Calculated properties

AFQMC on cohesion (with the RPA's size correction) gives trigonal Ca2(O2)F2 (#164) an auxiliary-field QMC cohesive energy E_coh of 4.89 eV per atom and a relative correlation contribution to the cohesive energy of 32 %.
AFQMC on cohesion (with the RPA's size correction) gives tetragonal MgGeAs2 (magnesium germanium diarsenide) (#122) an auxiliary-field QMC cohesive energy E_coh of 3.217 eV per atom and a relative correlation contribution to the cohesive energy of 50 %.